Simulation summary

Q: What does r2SCAN meta-GGA give for MnIrGe2 (space group P21, monoclinic)?
A: The total magnetic moment per atom is 0.00 μB/atom.

Task: estimate the r²SCAN+U result for CaFeVO4 (space group P21/c, monoclinic).
Answer: total magnetic moment per atom 0.00 μB/atom

Q: What does HSE06 hybrid DFT give for ordered In1.75Ga0.25O3 (space group C2/c, monoclinic)?
A: The total magnetic moment per atom is 0.00 μB/atom.

Task: estimate the rev-vdW-DF2 result for TaWCo6 (space group Pmm2, orthorhombic) (+2% (001) biaxial strain).
Answer: total magnetic moment per atom 0.32 μB/atom

Task: estimate the LDA (VWN) result for TiAu2Zn (space group P4/mmm, tetragonal).
Answer: total magnetic moment per atom 0.00 μB/atom

Q: What does r2SCAN meta-GGA give for Zr2VCo3 (space group P63/mmc, hexagonal)?
A: The total magnetic moment per atom is 0.00 μB/atom.

Task: estimate the r²SCANh result for CaReBr5Cl (space group P1, triclinic) (remark: not the ground state).
Answer: total magnetic moment per atom 0.38 μB/atom

Task: estimate the DFT (PBEsol) result for RhMn3Te8 (space group R-3m, rhombohedral).
Answer: total magnetic moment per atom 0.74 μB/atom

Q: What does r2SCAN meta-GGA give for BaPuO4(OH)·H2O (space group P-1, triclinic)?
A: The total magnetic moment per atom is 0.00 μB/atom.

Task: estimate the r2SCAN meta-GGA result for Ta2MoC2 (space group R3m).
Answer: total magnetic moment per atom 0.00 μB/atom

Q: What does r²SCAN+rVV10 give for TaMoTe3I (space group Pmna)?
A: The total magnetic moment per atom is 0.00 μB/atom.

Q: What does r²SCAN+U give for TlCuF3 (space group I4/mcm, tetragonal)?
A: The total magnetic moment per atom is 0.00 μB/atom.

Task: estimate the r²SCAN+U+rVV10 result for MoSe6ICl6 (space group P-1, triclinic).
Answer: total magnetic moment per atom 0.07 μB/atom

Q: What does HISS give for Cd2MnPN4 (space group Fmm2)?
A: The total magnetic moment per atom is 0.00 μB/atom.

Task: estimate the r2SCAN meta-GGA result for monoclinic YAM.
Answer: total magnetic moment per atom 0.00 μB/atom

Task: estimate the r2SCAN meta-GGA result for LaMnAgGe2 (space group I-4m2).
Answer: total magnetic moment per atom 0.82 μB/atom